Valence-band holes in monoclinic H4 La1 N1 O8 S2 [P2$_{1}$/m, monoclinic] was studied in r²SCAN + SOC (remark: The holes are so heavy that they may hop rather than move in bands, which the calculation assumes), where its S at carrier concentration 1e+18 cm⁻³ and T = 900 K equals 890 μV/K, its S at carrier concentration 1e+19 cm⁻³ and T = 900 K equals 692 μV/K, its S at carrier concentration 1e+20 cm⁻³ and T = 900 K equals 494 μV/K and its S at carrier concentration 1e+21 cm⁻³ and T = 900 K equals 296 μV/K.